Calculated properties

Mg2Pb3S4Se (R-3m), (11-20) surface, thickness t = 4.0 Å | LAK | E_vac − E_CBM 2.58 eV
Zr3TiO8 (I-42m), (101) surface, top layer O, then Zr, from the bulk band edges | HSE06 | E_vac − E_CBM 2.21 eV